Simulation summary

We ran r²SCAN+rVV10 on Sr4As2O (I4/mmm) and found that its root-mean-square displacement of strontium along the c axis at 298 K is 0.118 Å, its √⟨u_⊥c²⟩ of Sr at 298 K is 0.116 Å, its root-mean-square displacement of arsenic along the c axis at 298 K is 0.086 Å, its √⟨u_⊥c²⟩ of As at 298 K is 0.112 Å, its root-mean-square displacement of oxygen along the c axis at 298 K is 0.285 Å and its √⟨u_⊥c²⟩ of O at 298 K is 0.077 Å.
When C6H15BrN3NaO3 (P31c) is calculated with r²SCAN+rVV10, the root-mean-square displacement of sodium along the c axis at 298 K is 0.136 Å, the √⟨u_⊥c²⟩ of Na at 298 K is 0.135 Å, the root-mean-square displacement of carbon along the c axis at 298 K is 0.127 Å, the √⟨u_⊥c²⟩ of C at 298 K is 0.121 Å, the root-mean-square displacement of oxygen along the c axis at 298 K is 0.134 Å and the √⟨u_⊥c²⟩ of O at 298 K is 0.135 Å.